Simulation summary

Sr$_4$Sb$_2$Se in Cc, carriers: both by HSE06 → least vertical distance from the holes' band to the next, near its edge, in HSE06 0.08 eV, greater of the two carriers' density-of-states masses in HSE06 0.41 mₑ